Task: estimate the GGA-PBEsol result for tetragonal YTiCu (P4/nmm).
Answer: minimum optical phonon frequency ω_min at the Γ point (imaginary modes negative) 115.8 cm⁻¹

Task: estimate the PET-MAD-S 1.6 (machine-learned potential) result for trigonal In3NAs2 (P3m1) (+2% isotropic strain within the (10-10) plane).
Answer: minimum optical phonon frequency ω_min at the Γ point (imaginary modes negative) 38.51 cm⁻¹

Q: What does GGA-PBEsol give for rhombohedral CsBa2TlI6 (R3)?
A: The minimum optical phonon frequency ω_min at the Γ point (imaginary modes negative) is 21.36 cm⁻¹, the mean electronic dielectric constant ε∞ is 3.513, the n∞ (orientational average) is 1.874 and the birefringence n∥ − n⊥ relative to the optic axis is -0.023.

Task: estimate the EAM (force field) result for monoclinic Ti2TaW5 (C2/m) (+3% isotropic strain within the (001) plane).
Answer: minimum optical phonon frequency ω_min at the Γ point (imaginary modes negative) 89.60 cm⁻¹